Crystal; Symmetry; Method; Result
KOF; I4mm; r2SCAN+rVV10; conventional cell volume (6 atoms) 96.36 Å³
PaCF; C2/m; r²SCAN; "unit-cell volume 170.8 Å³; number of formula units Z 4; volume per atom 14.23 Å³"